Computed values

When ordered Sr0.2Ca0.8Se in No. 12 is calculated with r2SCAN+rVV10, the Sr RMS displacement per axis at 0 K is 0.042 angstrom, the Ca RMS displacement per axis at 0 K is 0.052 angstrom and the Se RMS displacement per axis at 0 K is 0.043 angstrom.